InGaTeO6 (P-31c), electrons / r2SCAN + SOC / Seebeck coefficient at 900 K and a carrier concentration of 1e+18 cm⁻³: -461 μV/K / Seebeck coefficient at 900 K and a carrier concentration of 1e+19 cm⁻³: -267 μV/K / Seebeck coefficient at 900 K and a carrier concentration of 1e+20 cm⁻³: -104 μV/K
BaBeSiSe4 (Ama2), temperature: 300, bands: hse06, carriers: holes, doping: 19 / strained cells' levels (r2SCAN, without spin-orbit coupling) / hole deformation potential: 1.5 eV
TiB12 (Fm-3m), (211) face / r2SCAN / surface energy σ: 2.56 J m-2
Sr2Mg2Sb3 (C2/m) / r2SCAN+rVV10 / pressure coefficient of the band gap dE_g/dP: -5.1 meV/GPa / computed dE_g/d ln V: 0.20 eV / computed rate of change of the minimum vertical gap with the natural logarithm of volume: 0.28 eV / bulk modulus under hydrostatic loading: 39.9 GPa